Computed values

* chalcopyrite CuBSe2 (I-42d): an optimally tuned hybrid (PBE-based, with a spin-orbit correction) computed difference between the minimum direct gap and the fundamental gap with the optimally tuned hybrid functional 0.00 eV
* Bi₂MgTiO₆ (#146): an optimally tuned hybrid (PBE-based, with a spin-orbit correction) computed difference between the minimum direct gap and the fundamental gap with the optimally tuned hybrid functional 0.08 eV
* Cs₂PoSe₃ (#8): an optimally tuned hybrid (PBE-based, with a spin-orbit correction) computed difference between the minimum direct gap and the fundamental gap with the optimally tuned hybrid functional 0.32 eV
* Cs₂MoSe₄ (#62): an optimally tuned hybrid (PBE-based, with a spin-orbit correction) computed difference between the minimum direct gap and the fundamental gap with the optimally tuned hybrid functional 0.00 eV
* LiPSO₆ (#1): an optimally tuned hybrid (PBE-based) computed difference between the minimum direct gap and the fundamental gap with the optimally tuned hybrid functional 0.12 eV, tuned fraction of short-range exact exchange 39.4 %, WF spread Ω for the orbital used to tune the hybrid 0.91 Å²
* YHfTaO₆ (#15): an optimally tuned hybrid (PBE-based, with a spin-orbit correction) computed difference between the minimum direct gap and the fundamental gap with the optimally tuned hybrid functional 0.00 eV
* K₂Na₂Se₃S₃ (#1): an optimally tuned hybrid (PBE-based, with a spin-orbit correction) computed difference between the minimum direct gap and the fundamental gap with the optimally tuned hybrid functional 0.12 eV
* CsMgH₃ (#221): an optimally tuned hybrid (PBE-based, with a spin-orbit correction) computed difference between the minimum direct gap and the fundamental gap with the optimally tuned hybrid functional 2.22 eV
* Sr₂PbSe₃ (#139): an optimally tuned hybrid (PBE-based, with a spin-orbit correction) computed difference between the minimum direct gap and the fundamental gap with the optimally tuned hybrid functional 0.00 eV
* betaII-Li₃VO₄: an optimally tuned hybrid (PBE-based) computed difference between the minimum direct gap and the fundamental gap with the optimally tuned hybrid functional 0.07 eV, tuned fraction of short-range exact exchange 25.9 %, WF spread Ω for the orbital used to tune the hybrid 1.00 Å²